Simulation summary

At the DFT-r2SCAN level, Y4CS2 (110) in Cmmm (top layer 2 Y, then CS) shows a work function φ of 3.89 eV.
According to DFT-r2SCAN, InRu4Hf5 (101) in P4/mmm (slab thickness = 9.4 Å) has a work function φ of 3.69 eV.
According to r2SCAN+rVV10, the (10-10) surface of Na7Cd2 in P-3m1 has a work function φ of 2.65 eV.
At the DFT (LDA) level, CoRhSrSi2 (100) in I-4m2 (slab thickness = 6.0 Å) shows a work function φ of 3.90 eV.
At the DFT-r2SCAN level, Ir3Ge7 (100) in Im-3m (top layer Ir (out of IrGe4), then half a plane of Ge, 4 Ge (out of IrGe4) and Ir4Ge4) shows a work function φ of 4.69 eV.
According to DFT-r2SCAN, the (102) surface of SrCu2Si2 in I4/mmm has a work function φ of 3.16 eV.
According to DFT-r2SCAN, fcc Ag (100) has a work function φ of 4.23 eV. Experimentally, it has a work function of 4.64 eV (fcc, single crystal, (100) face).
According to r2SCAN+SOC, Sc5AsTe5 (100) in C2/m (slab thickness = 12.0 Å) has a work function φ of 3.92 eV.
At the DFT-r2SCAN level, AgIrNd2 (001) in P2_1/m shows a work function φ of 2.45 eV.
According to DFT-r2SCAN, the (0001) surface of HoCuPb in P63mc (ending in half a plane of Ho over Cu) has a work function φ of 2.46 eV.
At the DFT-r2SCAN level, the (100) surface of A15 Nb3Ge in Pm-3n shows a work function φ of 3.75 eV.
At the DFT-HSE06 level, Sn2Ti6O (0001) in P-3m1 (slab thickness = 14.2 Å) shows a work function φ of 4.33 eV.